Q: What does DFT (r2SCAN) give for a neutral Nb monovacancy (VNb) (next to 4 As and 2 P) in ordered NbAs0.5P0.5 (space group Pc, #7) (32-atom cell, from the pure elements)?
A: The defect formation energy is 4.0 eV.

Task: estimate the r2SCAN+rVV10 result for a-Si–Bi–Pb–O (15.3 at.% Si, 12.9 at.% Bi, 11 at.% Pb and 60.9 at.% O) (remark: a learned potential made the glass).
Answer: mean Born charge (Bi) 3.82 e, mean Born charge (O) -2.18 e, mean Born charge (Pb) 2.92 e and mean Born charge (Si) 3.36 e

Task: estimate the r2SCAN+rVV10 shifted to the HSE06 gap result for C10H12CoN2O8S2 (space group C2/c, #15).
Answer: onset of direct absorption at 1 per μm 4.14 eV, calculated onset above band gap 0.01 eV, onset of direct absorption at 10 per μm 6.90 eV, direct absorption at 589 nm 0.00 per μm and efficiency of an ideal solar cell 0.5 μm thick by direct absorption 0.0 %

Q: What does AM05 give for Ti5Fe (space group P4/mmm)?
A: The density of states within about 0.2 eV of the Fermi level is 1.208 states/eV per atom.

Q: What does DFT (r2SCAN) give for Cs4TlPu3O12 (space group C2/m, #12)?
A: The energy above hull is 31 meV/atom, the cohesive energy is 4.77 eV/atom, the density is 7.67 g/cm³ and the formation energy with spin-orbit coupling is -2.395 eV/atom.

Q: What does DFT (r2SCAN) give for CaV2O6 (calcium metavanadate) (space group Pbcn, #60)?
A: The net moment is 0.0 μB/atom.

Task: estimate the HSE06+BSE result for CdI2-type silicon disulfide.
Answer: binding energy of the lowest direct exciton 0.343 eV

Q: What does DFT (r2SCAN) give for Lu5Ir4Ge10 (space group P4/mbm, #127)?
A: The states at the Fermi level is 0.33 per eV per atom.

Task: estimate the DFT (r2SCAN) result for X2-yttrium orthosilicate.
Answer: bulk modulus 98 GPa
As measured, Y2SiO5 (C2/c) has a bulk modulus of 108 GPa (X2, ceramic).

Task: estimate the r2SCAN with HSE06 band edges result for Ga2AsSb(110) covered by Nb (remark: this method failed a lab check: a barrier's change between two contacts on one III–V crystal; this method failed a lab check: a barrier's change between two nitrides or other such compounds on Si or Ge).
Answer: electron barrier 0.0920 eV and hole barrier 0.320 eV

Task: estimate the r2SCAN+rVV10 result for Cu2S3 (space group Fdd2, #43).
Answer: bulk modulus 47 GPa

Q: What does r2SCAN+rVV10 give for BaSbBr (space group P21/m, #11) (at 300 K)?
A: The frequency below which heat is carried in 100 nm grains (50%) is 61 cm-1 and the frequency below which heat is carried in 100 nm grains (90%) is 103 cm-1.